DFT (r2SCAN) gives AuZnPS₄ [I-4] (temperature: 300, doping: 19) a m*_cond (10¹⁹ electrons/cm³, 300 K) of 0.32 m0, an n-type complexity factor Nv*K* at 300 K and n = 10¹⁹ cm⁻³ of 0.9, a best-axis power factor S²σ at optimal electron doping at 300 K for a relaxation time of 10 fs of 2.5 μW/(cm K²), a hole conductivity effective mass at 300 K and a carrier concentration of 10¹⁹ cm⁻³ of 1.29 m0, a Fermi surface complexity factor at a hole concentration of 10¹⁹ cm⁻³ and 300 K of 3.6 and a best-axis power factor S²σ at optimal hole doping at 300 K for a relaxation time of 10 fs of 23.9 μW/(cm K²).